Simulation summary

compound  space group  method  result
Heusler TiCo$_2$Si  -  optB86b-vdW  unit cell volume 186.9 Å³; number of atoms in the cell 16
BiAuS2  P3121  r²SCAN+D4  unit cell volume (12 atoms) 297.2 Å³; volume per atom 24.77 Å³
SnAl$_2$Ti$_5$  I4/mmm  r2SCAN meta-GGA  unit cell volume 271.8 Å³; number of atoms in the cell 16
Ir$_6$Hf$_3$InMg$_2$  Immm  PET-OMat-S (machine-learned potential)  unit cell volume (Z = 2) 398.6 Å³; volume per atom 16.61 Å³
Mn$_2$O$_4$H  P2$_1$/m  r²SCAN+U  unit cell volume 131.9 Å³; number of formula units Z 2
VSmO$_3$  Pm$\bar{3}$m  GGA-PBEsol  unit cell volume (5 atoms) 54.85 Å³
AlAuMgCa  Cmc2$_1$  PET-OMat-S (machine-learned potential)  unit cell volume 355.1 Å³; number of formula units Z 4; volume per atom 22.20 Å³
TiCaCl$_6$  R$\bar{3}$  r²SCAN+U+rVV10  unit cell volume (hexagonal axes, Z = 3) 589.0 Å³
Ga$_5$C$_3$N  P6$_3$mc  BEEF-vdW  unit cell volume 228.6 Å³; number of atoms in the cell 18
GeSi$_5$N$_8$  F$\bar{4}$3m  PW91  unit cell volume 487.8 Å³; number of formula units Z 4
rock-salt HfN  Fm-3m  PET-MAD-S 1.6 (machine-learned potential)  unit cell volume 92.96 Å³; number of atoms in the cell 8
Zn$_2$Th  P6/mmm  GGA-PBE  unit cell volume 64.86 Å³; number of atoms in the cell 3; volume per atom 21.62 Å³
HgTlLiF$_4$  P2$_1$/m  r²SCAN+rVV10  unit cell volume 212.5 Å³; number of formula units Z 2; volume per atom 15.18 Å³
InMo$_4$S$_8$  F$\bar{4}$3m  MACE-MPA-0 (machine-learned potential)  unit cell volume (52 atoms) 986.2 Å³
molybdenum dichloride dioxide (MoO$_2$Cl$_2$)  Cc  r²SCAN+rVV10  unit cell volume 416.7 Å³; number of formula units Z 4
Ag$_2$MgSiSe$_4$  I$\bar{4}$2m  r²SCAN+SOC  unit cell volume 402.7 Å³; number of formula units Z 2; volume per atom 25.17 Å³
WC-type tantalum carbide  -  vdW-DF-C09  unit cell volume (Z = 1) 22.78 Å³
beta-tin  I4$_1$/amd  GFN1-xTB (tight binding)  unit cell volume (4 atoms) 88.91 Å³
Pd$_3$Be$_2$  Fmmm  r2SCAN meta-GGA  unit cell volume (Z = 4) 238.3 Å³
HfTi2P  Cmcm  r2SCAN meta-GGA  unit cell volume (Z = 4) 264.8 Å³
Al$_2$AgTi  Fm$\bar{3}$m  r²SCAN+D3(BJ)-ATM  unit cell volume 253.9 Å³; number of formula units Z 4; volume per atom 15.87 Å³
ordered RuAl$_{0.75}$In$_{2.25}$  P1  GGA-PBEsol  unit cell volume (16 atoms) 330.4 Å³
ordered ScHf$_{2.5}$Zr$_{2.5}$  C2/m  r2SCAN meta-GGA  unit cell volume 553.0 Å³; number of atoms in the cell 24; volume per atom 23.04 Å³
HfAg$_2$O$_3$  P2$_1$2$_1$2$_1$  r2SCAN meta-GGA  unit cell volume (Z = 8) 722.9 Å³; volume per atom 15.06 Å³